Computed values

Crystal; Symmetry; Case; Method; Remark; Result
rhombohedral CrBr3; -; calculated at 600 K; r²SCAN+U+rVV10; -; "lattice thermal conductivity 2.0 W/(m K); isotopically pure lattice thermal conductivity 2.0 W/(m K); lattice thermal conductivity in 100 nm grains 1.6 W/(m K); lattice thermal diffusivity 1.3 mm²/s; isochoric heat capacity 1.53 MJ/(m³ K); heat capacity weighted anharmonic linewidth percent of frequency 2.1"
PdRhIrS4; Imma; -; DFT (r2SCAN); -; states at the Fermi level 0.59 per eV per atom
Ir3Si5; P21/c; temperature: 300, mass of: Si, mass: 72.6; Boltzmann equation in r²SCAN, with Si's mass set to 72.6; -; "mean width of the phonons, as a share of their frequency, at 300 K by the Boltzmann equation in r2SCAN, with one element's mass changed 0.59 %; share of the lattice thermal conductivity that is tunnelling between modes at 300 K by the Boltzmann equation in r2SCAN, with one element's mass changed 6.07 %; share of the heat-carrying phonons' scattering that is by four-phonon collisions at 300 K by the Boltzmann equation in r2SCAN, with one element's mass changed 2.2 %; free path beyond which half of the heat is carried at 300 K by the Boltzmann equation in r2SCAN, with one element's mass changed 89.2 nm"
Ag2CuP4O12; C2/c; -; r²SCAN and HSE06; -; "electronic permittivity 2.79; ionic permittivity 5.05; refractive index 1.67; birefringence 0.021; reflectance below the gap 0.063; electronic polarisability 21.7 Å³ per formula unit"
MgCd6S7; R3m; (0001) in-plane biaxial strain of -0.75%; hybrid DFT (HSE06); -; "calculated smallest direct gap 2.343 eV; energy relative to the unstrained cell 1.113 meV/atom; mean in-plane stress, positive in tension -0.772 GPa"
KBaAuS2; P2/c; -; r²SCAN+rVV10 shifted to the HSE06 gap; -; "refractive index at long wavelengths 2.14; electronic permittivity 4.59; refractive index at 589 nm 2.24; birefringence at long wavelengths 0.231; birefringence at 589 nm 0.279; Abbe number 15"
Hf6Sn3C4; P6_3/mmc; -; DFT (r2SCAN); -; formation energy -0.8 eV per atom
amorphous B69Na21Al10 oxide; -; -; r²SCAN+rVV10; a learned potential made the glass; "density 2.156 g/cm³; Young's modulus 43.426 GPa; mean coordination of the cations 3.786; mean bond length 1.761 Å; formation energy -2.586 eV/atom"
(114)-oriented MgPd2Pb surface; I4/mmm; slab: large; BEEF-vdW, on RPBE's structures; -; "adsorption energy of H by BEEF-vdW -0.10 eV; adsorption energy of CO by BEEF-vdW -0.74 eV; adsorption energy of H less that of CO by BEEF-vdW 0.64 eV"
Rh4Pb5; Fmmm; -; DFT (r2SCAN); -; nearest neighbours (Rh–Pb) 2.74 Å
brownmillerite Ba2In2O5; -; -; DFT (r2SCAN); -; "electron Frohlich coupling 1.50; electron polaron binding 78 meV; electron polaron mass 0.37 m_e; mean longitudinal polar phonon 51 meV"
K2CuIn3Se6; C2/c; -; r²SCAN0; -; calculated band gap 2.9 eV
GdNi(SO4)(OH)3; Pnma; -; r²SCAN+U; without LO-TO splitting; highest zone-center phonon frequency 3635 cm⁻¹
(201)-oriented Zn2Sn2AsP3 surface; C2; -; DFT (r2SCAN); -; surface energy 0.8 J/m²
Ga0.61In0.15Zn0.13Si0.11O1.49 glass; -; -; DFT (r2SCAN); a learned potential made the glass; static dielectric constant 10.626
LaYF6; P4_2/m; -; DFT (r2SCAN); -; electron mass (along c) 11 m_e